Calculated properties

| Crystal | Symmetry | Theory | Result |
|---|---|---|---|
| rhombohedral SbAs3 | R3m, #160 | PW91 | unit cell volume (hexagonal axes, Z = 3) 294.0 Å³; volume per atom 24.50 Å³ |
| monoclinic AuCoSe2Br4 | Cc, #9 | r²SCAN+rVV10 | volume of the conventional unit cell (Z = 4) 867.8 Å³; volume per atom 27.12 Å³ |
| tetragonal BaC2 | I4/mmm | RPBE | volume of the unit cell 145.8 Å³; number of formula units Z 2 |
| tetragonal copper(II) oxide | P42/mmc, #131 | r²SCAN+D4 | unit cell volume (Z = 2) 42.77 Å³; volume per atom 10.69 Å³ |
| LaAgAu2 | I4/mmm | hybrid DFT (HSE06) | cell volume (8 atoms) 182.8 Å³; volume per atom 22.85 Å³ |
| Mg2BC2N2(CN) | P3m1 | r²SCAN+rVV10 | cell volume 127.1 Å³; number of atoms in the cell 9 |
| monoclinic Pt7CoGeSn3 | Pm, #6 | DFT (PBE) | cell volume V (12 atoms) 201.8 Å³ |
| tetragonal AlFeVMo | P4mm, #99 | DFT (PBEsol) | cell volume V (4 atoms) 53.64 Å³ |